Calculated properties

- Ta2Ru (P4/mmm, no. 123): DFT-LDA (remark: doubtful: it includes the strain energy of another functional's geometry) formation energy per atom -0.22 eV/atom